Calculated properties

We ran DFT-r2SCAN on ScNbC$_{2}$ (R$\bar{3}$m) and found that its resistivity scaling figure of merit ρ$_{0}$ × λ is 27.2 10⁻¹⁶ Ω m², its best-axis ρλ product is 26.3 10⁻¹⁶ Ω m², its ρλ along the worst axis is 29.1 10⁻¹⁶ Ω m² and its spin polarization P of the electric current (P < 0 for minority spin) is 0.00 %.